Simulation summary

1. La2NiSn3 (Cm, No. 8): r²SCAN Vzz(Ni) 1.73 ×10²¹ V/m², Ni quadrupolar asymmetry parameter ηQ 0.05, modulus of the nickel nuclear quadrupole coupling e²Qq/h 6.76 MHz, Ni NQR frequency ν_NQR (highest line) 3.38 MHz